{"formula": "Fe4Cu3LuO12", "sg": "Im-3, cubic", "xc": "r2SCAN+U", "field gradient's asymmetry (Fe)": 0.00, "field gradient Vzz (O) [×10²¹ V/m²]": 8.25, "field gradient's asymmetry (O)": 0.91, "quadrupole coupling size (O) [MHz]": 5.10, "highest NQR line (O) [MHz]": 1.37}